Formula; Space group; System; Method; Density of states within about 0.2 eV of the Fermi level [states/eV per atom]
SrAuP; I41md; (100) surface, 10.7 Å film; r2SCAN+D3(BJ); 0.235